Simulation summary

Q: What does r2SCAN+rVV10 give for Ag2Ba3 in I4/mmm, no. 139?
A: The elastic constant (C11) is 38.3 GPa, the elastic constant (C12) is 12.0 GPa, the elastic constant (C13) is 12.3 GPa, the elastic constant (C33) is 31.2 GPa, the elastic constant (C44) is 9.2 GPa and the elastic constant (C66) is 6.8 GPa.

Q: What does r²SCAN give for CaPdSi in P21/c, no. 14?
A: The elastic constant (C11) is 120 GPa, the elastic constant (C12) is 23.0 GPa, the elastic constant (C13) is 53.6 GPa, the elastic constant (C22) is 97.5 GPa, the elastic constant (C23) is 65.5 GPa and the elastic constant (C33) is 122 GPa.

Task: estimate the r²SCAN result for BaCuCrSe3 in P21/m.
Answer: elastic constant (C11) 62.3 GPa, elastic constant (C12) 34.2 GPa, elastic constant (C13) 39.8 GPa, elastic constant (C22) 118 GPa, elastic constant (C23) 27.8 GPa and elastic constant (C33) 103 GPa

Q: What does r2SCAN+rVV10 give for MnIn2SeS3 in P1?
A: The elastic constant (C45) is -0.4 GPa, the elastic constant (C46) is 0.1 GPa and the elastic constant (C56) is 0.4 GPa.